Calculated properties

When CdAlPSe (R3m) is calculated with TPSS (remark: doubtful: it includes the strain energy of another functional's geometry), the formation energy is -0.56 eV per atom.
When Ti6NiP2 (#189) is calculated with DFT-r2SCAN, the formation energy is -0.86 eV per atom.
We ran r2SCAN+rVV10 on SbAsTe3 (#12) and found that its formation energy is -0.05 eV per atom.
We ran mBEEF on Ca4ClF3At4 (I-42m) (remark: doubtful: it includes the strain energy of another functional's geometry) and found that its formation energy is -2.77 eV per atom.
We ran r2SCAN+rVV10 on BaPdAgSb2 (#129) and found that its formation energy is -0.76 eV per atom.
We ran DFT-PBEsol on LuTlS2 (#166) and found that its formation energy is -1.46 eV per atom.
We ran r2SCAN+U on Ca4MgGa8O17 (P1) (no spin) and found that its formation energy is -2.58 eV per atom.
We ran DFT-r2SCAN on K2Li2HfSe4 (#12) and found that its formation energy is -1.53 eV per atom.
When CdZn2F6 (#136) is calculated with DFT-r2SCAN, the formation energy is -2.53 eV per atom.
When Tb4GaSbS9 (#41) is calculated with rev-vdW-DF2, the formation energy is -1.67 eV per atom.
When K3B6O10Br (#160) is calculated with optB86b-vdW, the formation energy is -2.48 eV per atom.
We ran DFT-PBEsol on Sn3C (R-3m) and found that its formation energy is 0.51 eV per atom.
When Sn2Te2SeS (Pm) is calculated with PET-OMat-S (machine-learned potential), the formation energy is -0.18 eV per atom.
When C22H36F8I2N2O2 (#2) is calculated with r2SCAN+rVV10, the formation energy is -0.37 eV per atom.
We ran DFT-r2SCAN on Sc6Cu2Al (Immm) and found that its formation energy is -0.23 eV per atom.
We ran r2SCAN+U on Ni3Fe3O8 (#74) and found that its formation energy is -1.44 eV per atom.
We ran DFT-r2SCAN on Mg5Pt6Ga (Immm) and found that its formation energy is -0.89 eV per atom.
When Hg9Li (#47) is calculated with DFT-PBEsol, the formation energy is -0.10 eV per atom.
We ran r2SCAN+rVV10 on Mo4Co2CuNi (#25) (1/1 superlattice) and found that its formation energy is 0.15 eV per atom.
When Rb4CrS4 (P42/nmc) is calculated with r2SCAN+rVV10, the formation energy is -1.24 eV per atom.
When Mg4Cu2Zn3 (#12) is calculated with DFT-r2SCAN, the formation energy is -0.08 eV per atom.
When HfPd2Al (#123) is calculated with LAK, the formation energy is -0.63 eV per atom.
We ran DFT (LDA) on Hf2ZrNbN4 (#166) (remark: doubtful: it includes the strain energy of another functional's geometry) and found that its formation energy is -2.21 eV per atom.
We ran DFT-PBEsol on TiNiSn (#194) and found that its formation energy is -0.46 eV per atom.